compound	symmetry	case	method	result	measured
RuTcI4Cl2	C2/m	transition: Néel	r²SCAN+rVV10 fit to orders	paramagnetic Curie temperature θp by total-energy mapping of magnetic orders -178 K; magnon bandwidth from energy mapping 28 meV; spin-wave velocity vsw from exchange constants fitted to different magnetic orders 24.4 km/s	-
LiVCl3	R3c	transition: Curie	r²SCAN+U fit to orders	paramagnetic Curie temperature θp by total-energy mapping of magnetic orders 24 K; magnon bandwidth from energy mapping 8 meV; Dsw (energy-mapping method) 16 meV Å²	-
tetragonal palladium(II) fluoride	-	transition: Néel	r²SCAN fit to orders	paramagnetic Curie temperature θp by total-energy mapping of magnetic orders -589 K; magnon bandwidth from energy mapping 125 meV; spin-wave velocity vsw from exchange constants fitted to different magnetic orders 45.6 km/s	-
LiMnO2 (lithium manganese(III) oxide)	I4_1/a	transition: Néel	r²SCAN+U fit to orders	paramagnetic Curie temperature θp by total-energy mapping of magnetic orders -110 K; magnon bandwidth from energy mapping 19 meV; spin-wave velocity vsw from exchange constants fitted to different magnetic orders 5.3 km/s	-
MnFe2O4 (manganese ferrite)	Ima2	transition: Néel	r²SCAN+U fit to orders	paramagnetic Curie temperature θp by total-energy mapping of magnetic orders -1176 K	MnFe2O4 (spinel, Fd-3m): Curie-Weiss temperature 580 K (polycrystal, magnetic susceptibility)
Mn2FeCl6	P2_12_12	transition: Néel	r²SCAN+U fit to orders	paramagnetic Curie temperature θp by total-energy mapping of magnetic orders -113 K	-
RbCr2AsSe2	P-6m2	transition: Néel	r²SCAN+rVV10 fit to orders	paramagnetic Curie temperature θp by total-energy mapping of magnetic orders 16 K; magnon bandwidth from energy mapping 156 meV; spin-wave velocity vsw from exchange constants fitted to different magnetic orders 25.5 km/s	-
Tl2NiMnCl6	P4/mmm	transition: Néel	PBE+U fit to orders	paramagnetic Curie temperature θp by total-energy mapping of magnetic orders -170 K; magnon bandwidth from energy mapping 66 meV; spin-wave velocity vsw from exchange constants fitted to different magnetic orders 8.1 km/s	-
Be2CrO3	P4_2/mmc	transition: Néel	r²SCAN+U fit to orders	paramagnetic Curie temperature θp by total-energy mapping of magnetic orders -1831 K; magnon bandwidth from energy mapping 286 meV	-
Li3FeO4	P2/c	transition: Néel	r²SCAN+U fit to orders	paramagnetic Curie temperature θp by total-energy mapping of magnetic orders -97 K	-
BaNi2(PO4)2	R-3	transition: Néel	r²SCAN+U fit to orders	paramagnetic Curie temperature θp by total-energy mapping of magnetic orders -22 K; magnon bandwidth from energy mapping 6 meV; spin-wave velocity vsw from exchange constants fitted to different magnetic orders 3.4 km/s	-
Mn2OI2	I4/mmm	transition: Néel	r²SCAN+U+rVV10 fit to orders	paramagnetic Curie temperature θp by total-energy mapping of magnetic orders -527 K; magnon bandwidth from energy mapping 43 meV; spin-wave velocity vsw from exchange constants fitted to different magnetic orders 12.5 km/s	-
FeThI5Br	Cc	transition: Curie	r²SCAN+U fit to orders	paramagnetic Curie temperature θp by total-energy mapping of magnetic orders -2 K	-
CrF2 (chromium(II) fluoride)	I4/mcm	transition: Néel	r²SCAN+U fit to orders	paramagnetic Curie temperature θp by total-energy mapping of magnetic orders -853 K; magnon bandwidth from energy mapping 93 meV; spin-wave velocity vsw from exchange constants fitted to different magnetic orders 39.7 km/s	-